Simulation summary

compound	symmetry	method	wavenumber of the highest-lying longitudinal polar phonon [1/cm]
trigonal MgAs2O6	P-31m, trigonal	r²SCAN	793
rhombohedral BaNiCr2O8	R-3, rhombohedral	r2SCAN+U and HSE06	990
orthorhombic CsGdSiS4	P212121, orthorhombic	r2SCAN+rVV10 and HSE06	587
trigonal BaInAlF6	P3m1, trigonal	r²SCAN	648